First-principles data

MACE-MPA-0 (machine-learned potential) gives cubic perovskite SrMnO₃ (remark: not the ground state) a unit cell volume of 58.44 Å³ and a number of formula units Z of 1. r2SCAN+rVV10 gives Cd₂IBr₃ (#12) a unit cell volume of 739.2 Å³ and a number of formula units Z of 4. MACE-MPA-0 (machine-learned potential) gives Ba₂SrAu₃O₆ (#12) a unit cell volume (24 atoms) of 543.4 Å³. optB88-vdW gives Pt₂Se₃Te (#156) a unit cell volume of 138.5 Å³ and a number of atoms in the cell of 6. DFT (PBE) gives YMn₄Sn₈ (#139) a unit cell volume of 571.7 Å³ and a number of atoms in the cell of 26. DFT-LDA gives Hf₂ZrTiO₈ (#115) a unit cell volume of 156.1 Å³, a number of formula units Z of 1 and a volume per atom of 13.01 Å³. HISS predicts that Ti₃PO₂ (#164) has a unit cell volume of 66.98 Å³ and a number of formula units Z of 1. DFT (r2SCAN) predicts that Mg₃BAsO₃ (#194) has a unit cell volume of 216.1 Å³, a number of atoms in the cell of 16 and a volume per atom of 13.51 Å³.